First-principles data

When Ba5Zn4Ga (P4/mmm) is calculated with r²SCAN, the real part of the dielectric constant at a wavelength of 633 nm is -5.4 and the imaginary part of the dielectric function at 633 nm is 14. When Ta₂Se₃ (C2/m, no. 12) is calculated with r²SCAN+rVV10, the real part of the dielectric constant at a wavelength of 633 nm is 9.7 and the imaginary part of the dielectric function at 633 nm is 7.7. We ran r²SCAN on Pd₂PtTe₂ (Ibam, no. 72) and found that its real part of the dielectric constant at a wavelength of 633 nm is -3.5 and its imaginary part of the dielectric function at 633 nm is 16. We ran r²SCAN on PtCu₃ (I4/mmm, no. 139) and found that its real part of the dielectric constant at a wavelength of 633 nm is -12 and its imaginary part of the dielectric function at 633 nm is 19. When La2RuRh3Ge4 (P-4m2) is calculated with r²SCAN, the real part of the dielectric constant at a wavelength of 633 nm is 4.3 and the imaginary part of the dielectric function at 633 nm is 15. We ran r²SCAN on Pd₅AuSe₈ (F4̄3m, no. 216) and found that its real part of the dielectric constant at a wavelength of 633 nm is -1.3 and its imaginary part of the dielectric function at 633 nm is 20. We ran r²SCAN on V₃WMo₃ (P2₁/m, no. 11) and found that its real part of the dielectric constant at a wavelength of 633 nm is -2.8 and its imaginary part of the dielectric function at 633 nm is 28. When Y₆SnTe₃Se₂ (C2/m, no. 12) is calculated with r²SCAN+rVV10, the real part of the dielectric constant at a wavelength of 633 nm is 3.4 and the imaginary part of the dielectric function at 633 nm is 6.3. When Zn₂GaSn (I4̄2d, no. 122) is calculated with r²SCAN, the real part of the dielectric constant at a wavelength of 633 nm is 3.6 and the imaginary part of the dielectric function at 633 nm is 53. When B11 ZrAg is calculated with r²SCAN, the real part of the dielectric constant at a wavelength of 633 nm is 3.7 and the imaginary part of the dielectric function at 633 nm is 27. When Y₄Mg₃Ru₂ (P2/m, no. 10) is calculated with r²SCAN, the real part of the dielectric constant at a wavelength of 633 nm is -3.7 and the imaginary part of the dielectric function at 633 nm is 17. We ran r²SCAN on AgTi3S6 (R-3) and found that its real part of the dielectric constant at a wavelength of 633 nm is 5.2 and its imaginary part of the dielectric function at 633 nm is 7.4. When Ba₃In₉Sn₂ (Immm, no. 71) is calculated with r²SCAN, the real part of the dielectric constant at a wavelength of 633 nm is -6.6 and the imaginary part of the dielectric function at 633 nm is 23. When HfZr₃As₄ (P3m1, no. 156) is calculated with r²SCAN, the real part of the dielectric constant at a wavelength of 633 nm is -2.9 and the imaginary part of the dielectric function at 633 nm is 17. When ScCu6Ga6 (Immm) is calculated with r²SCAN, the real part of the dielectric constant at a wavelength of 633 nm is -1.6 and the imaginary part of the dielectric function at 633 nm is 24. When CrMn₂Rh (P4/mmm, no. 123) is calculated with r²SCAN, the real part of the dielectric constant at a wavelength of 633 nm is 3.0 and the imaginary part of the dielectric function at 633 nm is 17.